First-principles data

WP (I4₁md, no. 109); PET-OMat-S (machine-learned potential); unit cell volume: 117.4 Å³; number of formula units Z: 4
In₂Ga₄O₉ (P3̄c1, no. 165); PBEsol; volume of the conventional unit cell (Z = 2): 320.1 Å³; volume per atom: 10.67 Å³
CuMg4As3 (P-6m2); PBEsol; cell volume (8 atoms): 168.4 Å³; volume per atom: 21.05 Å³
SnS₆ (P1̄, no. 2); r²SCAN+rVV10; volume of the conventional unit cell: 1081 Å³; number of atoms in the cell: 42; volume per atom: 25.74 Å³
Ge₂Sc₂SeTe₄ (Cm, no. 8); r²SCAN+rVV10; volume of the conventional unit cell: 505.0 Å³; number of atoms in the cell: 18
TiPtO₄ (P4̄2₁m, no. 113); SevenNet-l3i5 (machine-learned potential); conventional cell volume: 134.1 Å³; number of formula units Z: 2
CaLaGeSn (Amm2, no. 38); PBEsol; unit cell volume (8 atoms): 221.3 Å³; volume per atom: 27.66 Å³
Ga₂Al₃PN₄ (R3m, no. 160); HSE06; conventional cell volume (hexagonal axes): 372.7 Å³; number of formula units Z: 3
Rh₃BSn (I4/mcm, no. 140); PET-OMAD-S (machine-learned potential); unit cell volume: 273.7 Å³; number of formula units Z: 4; volume per atom: 13.68 Å³
VWPd₄ (P4/mmm, no. 123); SevenNet-l3i5 (machine-learned potential); unit cell volume: 90.05 Å³; number of atoms in the cell: 6; volume per atom: 15.01 Å³
KNaLuF₅ (Ama2, no. 40); r²SCAN+rVV10; volume of the conventional unit cell: 476.8 Å³; number of formula units Z: 4
GaBr₂Cl (P1, no. 1); rVV10; cell volume: 213.6 Å³; number of formula units Z: 2; volume per atom: 26.70 Å³
Sc₂PBr₃ (P4/mmm, no. 123); PBE; cell volume (Z = 1): 154.1 Å³; volume per atom: 25.68 Å³
TiMnH (P4/nmm, no. 129); r2SCAN; cell volume: 64.44 Å³; number of atoms in the cell: 6
Ag₃PSe₄ (P4̄3m, no. 215); r2SCAN; cell volume V: 201.7 Å³; number of formula units Z: 1
EuHg4P12Te (P-6); r²SCAN+rVV10; cell volume V (18 atoms): 397.8 Å³
Ti₂O₃ (Pbcn, no. 60); PBEsol; unit-cell volume: 198.8 Å³; number of formula units Z: 4
CsHf2Zr4Si3Te6 (C2/m); r2SCAN; cell volume (Z = 2): 1022 Å³; volume per atom: 31.95 Å³
W₂Ta₂Ge₃Si₅ (Pm, no. 6); SevenNet-0 (machine-learned potential); cell volume V: 179.5 Å³; number of formula units Z: 1; volume per atom: 14.95 Å³
PrEu₂TaO₆ (P2₁/c, no. 14); HSE06; unit cell volume: 296.8 Å³; number of atoms in the cell: 20
TbAgSe₂ (Pnma, no. 62); r2SCAN; unit cell volume: 412.0 Å³; number of formula units Z: 4
Ca₅Si₂N₆ (C2/m, no. 12); r2SCAN; volume of the unit cell: 370.2 Å³; number of atoms in the cell: 26
Hf₄SbAs₃Bi₄ (I4mm, no. 107); PBEsol; cell volume: 570.9 Å³; number of formula units Z: 2; volume per atom: 23.79 Å³
In₂AlBi₃ (P3m1, no. 156); PET-MAD-S 1.6 (machine-learned potential); unit cell volume: 217.3 Å³; number of atoms in the cell: 6
tetragonal perovskite SrZrO₃; MACE-MPA-0 (machine-learned potential); volume of the unit cell: 288.4 Å³; number of formula units Z: 4
Rb₄MoO₄(O₂) (C2, no. 5); r2SCAN; cell volume (Z = 2): 496.1 Å³
Y₆Al₂N (Fm3̄m, no. 225); r²SCAN+rVV10; unit cell volume: 876.6 Å³; number of formula units Z: 4
Y₄CN (Imma, no. 74); r2SCAN; unit cell volume (Z = 4): 525.1 Å³
LuSc₃S₄F₄ (I4mm, no. 107); r2SCAN; volume of the unit cell (24 atoms): 339.9 Å³
Ti₃InGa₂ (P4/mmm, no. 123); PBEsol; volume of the conventional unit cell (6 atoms): 97.29 Å³
TbCu₂Si₂ (I4/mmm, no. 139); r2SCAN; cell volume: 155.9 Å³; number of atoms in the cell: 10; volume per atom: 15.59 Å³
InB₃Sb₄ (R3m, no. 160); PET-OMAD-S (machine-learned potential); unit cell volume (hexagonal axes, Z = 3): 509.2 Å³; volume per atom: 21.22 Å³